Simulation summary

CaMg (Pm-3m)
functional: r2SCAN
cell volume V: 62.66 Å³
number of atoms in the cell: 2
volume per atom: 31.33 Å³

V4AuAlC2 (P-6m2)
functional: PET-OMat-S (machine-learned potential)
cell volume V: 98.57 Å³
number of formula units Z: 1

NbSi3C2Ge2 (P3m1)
functional: LDA
cell volume V: 226.8 Å³
number of formula units Z: 2

Fe2OsAs6 (Pnnm)
functional: r2SCAN
cell volume V: 283.7 Å³
number of atoms in the cell: 18
volume per atom: 15.76 Å³

Na3BiS4 (P-421c)
functional: r²SCAN+rVV10
cell volume V: 371.0 Å³
number of atoms in the cell: 16

In2Ga3AlN6 (P3m1)
functional: SevenNet-0+D3(BJ) (machine-learned potential)
cell volume V (Z = 1): 151.9 Å³

In2GeTe4 (C2/m)
functional: MACE-MPA-0 (machine-learned potential)
cell volume V (14 atoms): 432.0 Å³

ZrTi5Te4 (Cmmm)
functional: rVV10
cell volume V: 464.0 Å³
number of formula units Z: 2

zinc-blende GaN (F-43m)
functional: PBE
cell volume V (8 atoms): 94.15 Å³

MgSnO2 (P4/nmm)
functional: MACE-MPA-0+D3(BJ) (machine-learned potential)
cell volume V: 115.9 Å³
number of atoms in the cell: 8

PbNiO3 (R-3)
functional: r²SCAN+U
cell volume V (hexagonal axes, 30 atoms): 360.3 Å³
volume per atom: 12.01 Å³

ε-TiH2 (I4/mmm)
functional: SevenNet-0 (machine-learned potential)
remark: doubtful: it relaxed to a cell whose proportions differ from the given one's by over 8%
cell volume V: 43.27 Å³
number of formula units Z: 2